Calculated properties

tetragonal Cd2OS (I-42d, No. 122) was studied in r²SCAN, where its square of the largest thickness-shear coupling factor k equals 11.6 %, its max. e31,f (clamped film) equals 0.70 C/m² and its maximum harvesting FOM (e31,f)²/(ε_0ε_r) equals 4.8 GPa. Within r²SCAN, tetragonal AgCuCdSiS4 (I-4, No. 82) is found to have a square of the largest thickness-shear coupling factor k of 3.8 %, a max. e31,f (clamped film) of 0.35 C/m² and a maximum harvesting FOM (e31,f)²/(ε_0ε_r) of 1.4 GPa. Within r2SCAN+rVV10 and r2SCAN, cubic ordered Hg0.25Cd0.75S (P-43m, No. 215) is found to have a square of the largest thickness-shear coupling factor k of 7.3 %, a max. e31,f (clamped film) of 0.50 C/m² and a maximum harvesting FOM (e31,f)²/(ε_0ε_r) of 2.4 GPa. K5ThF9 (Cmc21) was studied in r²SCAN, where its square of the largest thickness-shear coupling factor k equals 0.8 %, its max. e31,f (clamped film) equals 0.20 C/m² and its maximum harvesting FOM (e31,f)²/(ε_0ε_r) equals 0.37 GPa. Within r²SCAN, trigonal Sr3Ga3NbSi2O14 (P321, No. 150) is found to have a square of the largest thickness-shear coupling factor k of 3.3 %, a max. e31,f (clamped film) of 0.58 C/m² and a maximum harvesting FOM (e31,f)²/(ε_0ε_r) of 3.1 GPa. monoclinic SnSbF5 (Cc, No. 9) was studied in r²SCAN, where its square of the largest thickness-shear coupling factor k equals 23.7 %, its max. e31,f (clamped film) equals 0.59 C/m² and its maximum harvesting FOM (e31,f)²/(ε_0ε_r) equals 2.0 GPa. Within r2SCAN+rVV10 and r2SCAN, hexagonal ordered W0.75Mo0.25S2 (P-6m2, No. 187) is found to have a square of the largest thickness-shear coupling factor k of 0.0 %, a max. e31,f (clamped film) of 0.05 C/m² and a maximum harvesting FOM (e31,f)²/(ε_0ε_r) of 0 GPa. rhombohedral Ca2YBiO6 (R3, No. 146) was studied in r²SCAN, where its square of the largest thickness-shear coupling factor k equals 2.2 %, its max. e31,f (clamped film) equals 0.51 C/m² and its maximum harvesting FOM (e31,f)²/(ε_0ε_r) equals 1.9 GPa. Within r2SCAN+rVV10 and r2SCAN, CaLaAsTe (R3m) is found to have a square of the largest thickness-shear coupling factor k of 0.3 %, a max. e31,f (clamped film) of 0.17 C/m² and a maximum harvesting FOM (e31,f)²/(ε_0ε_r) of 0.18 GPa. Within r²SCAN, tetragonal Zn2SnGeN4 (I-4, No. 82) is found to have a square of the largest thickness-shear coupling factor k of 2.0 %, a max. e31,f (clamped film) of 0.50 C/m² and a maximum harvesting FOM (e31,f)²/(ε_0ε_r) of 2.5 GPa. Within r2SCAN+rVV10 and r2SCAN, P-Cu2WS4 is found to have a square of the largest thickness-shear coupling factor k of 0.4 %, a max. e31,f (clamped film) of 0.10 C/m² and a maximum harvesting FOM (e31,f)²/(ε_0ε_r) of 0.2 GPa. tetragonal Cu2ZnZrS4 (I-42m, No. 121) was studied in r²SCAN, where its square of the largest thickness-shear coupling factor k equals 0.8 %, its max. e31,f (clamped film) equals 0.18 C/m² and its maximum harvesting FOM (e31,f)²/(ε_0ε_r) equals 0.31 GPa. Within r²SCAN, monoclinic TiSnO4 (Cm, No. 8) is found to have a square of the largest thickness-shear coupling factor k of 1.9 %, a max. e31,f (clamped film) of 0.76 C/m² and a maximum harvesting FOM (e31,f)²/(ε_0ε_r) of 3.3 GPa. Within r²SCAN, Ca4Ta6O19 (I23) is found to have a square of the largest thickness-shear coupling factor k of 12.7 %, a max. e31,f (clamped film) of 1.64 C/m² and a maximum harvesting FOM (e31,f)²/(ε_0ε_r) of 7.8 GPa. Within r2SCAN+rVV10 and r2SCAN, monoclinic HgBeTe2 (Cm, No. 8) is found to have a square of the largest thickness-shear coupling factor k of 0.4 %, a max. e31,f (clamped film) of 0.21 C/m² and a maximum harvesting FOM (e31,f)²/(ε_0ε_r) of 0.34 GPa. Within r2SCAN+rVV10 and r2SCAN, orthorhombic MgHg2S3 (Cmc2_1, No. 36) is found to have a square of the largest thickness-shear coupling factor k of 8.2 %, a max. e31,f (clamped film) of 0.71 C/m² and a maximum harvesting FOM (e31,f)²/(ε_0ε_r) of 3.9 GPa.